LaGaWO6 (P312); r²SCAN; CBM effective mass 0.91 m_0
NiCr2O4 (Ima2), at 300 K; r2SCAN+U; 50% quantile of the κ$_L$-weighted phonon frequency distribution 95 1/cm; 90% quantile of the κ$_L$-weighted phonon frequency distribution 265 1/cm